DFT results

PET-OMAD-S (machine-learned potential) predicts that B1 cadmium telluride has a unit cell volume of 215.3 Å³ and a number of formula units Z of 4. HSE06 hybrid DFT predicts that V2CrMo [P4/mmm] has a conventional cell volume (4 atoms) of 52.20 Å³. r2SCAN meta-GGA gives Cs3OsO4 [I4/mmm, no. 139] a unit cell volume of 370.7 Å³ and a number of atoms in the cell of 16. PET-OMat-S (machine-learned potential) predicts that Au2CuClBr2 [P3m1] has a cell volume V (Z = 1) of 130.5 Å³. PET-OMat-S (machine-learned potential) gives InAlB2N4 [P3m1, no. 156] a conventional cell volume of 150.8 Å³ and a number of formula units Z of 2. r2SCAN meta-GGA gives AmP3O9 [C222_1, no. 20] a unit cell volume of 700.4 Å³, a number of atoms in the cell of 52 and a volume per atom of 13.47 Å³. r2SCAN+rVV10 gives K3Sn2O4F3 [I4/mmm, no. 139] a volume of the conventional unit cell (24 atoms) of 350.4 Å³ and a volume per atom of 14.60 Å³. DFT (PBEsol) predicts that beta′-TaRu has a cell volume V (2 atoms) of 30.98 Å³ and a volume per atom of 15.49 Å³. BLYP gives rhombohedral Sb [R-3m] (remark: it relaxed far from the starting structure) a volume of the conventional unit cell (hexagonal axes, 6 atoms) of 496.4 Å³. PET-OMat-S (machine-learned potential) predicts that hafnium(IV) nitride [I-43d, no. 220] has a cell volume V of 434.6 Å³, a number of formula units Z of 4 and a volume per atom of 15.52 Å³. DFT (PBEsol) predicts that La2RuScO6 [I4/m, no. 87] has a volume of the unit cell of 249.0 Å³, a number of formula units Z of 2 and a volume per atom of 12.45 Å³. DFT (PBEsol) predicts that In2Al3NAs4 [R3m, no. 160] has a unit cell volume (hexagonal axes, 30 atoms) of 666.6 Å³ and a volume per atom of 22.22 Å³.